Simulation summary

- Zr3Ir in Pm-3n, #223: r²SCAN unit-cell volume 157.8 Å³, number of atoms in the cell 8
- Zr2MoRu3Si3 in Amm2, #38: PET-OMat-S (machine-learned potential) unit cell volume (18 atoms) 276.8 Å³
- LaIrSbO in P4/nmm, #129: r²SCAN unit-cell volume 160.8 Å³, number of formula units Z 2
- Tl2Se5 in I4/m, #87: GGA-PBEsol unit cell volume (14 atoms) 387.9 Å³
- Cu2CdSnTe4 in I-42m: MACE-MPA-0 (machine-learned potential) conventional cell volume (16 atoms) 499.8 Å³
- Mo3N4 in P21/c: r²SCAN conventional cell volume (Z = 4) 303.0 Å³
- calcium ruthenium trioxide in P6322, #182: HSEsol unit cell volume 129.0 Å³, number of formula units Z 2
- WTi5 in R32, #155: DFT-LDA volume of the conventional unit cell (hexagonal axes) 286.1 Å³, number of formula units Z 3
- SnSi5N8 in Pm: HSE unit cell volume 157.8 Å³, number of atoms in the cell 14
- ZrWMo2Si8 in P4/mmm: r²SCAN volume of the unit cell (12 atoms) 169.2 Å³
- rhombohedral Sb in R-3m: optB86b-vdW unit cell volume (hexagonal axes) 186.1 Å³, number of atoms in the cell 6
- Ba3SSe2 in P-3m1: MACE-MPA-0+D3(BJ) (machine-learned potential) conventional cell volume 209.4 Å³, number of atoms in the cell 6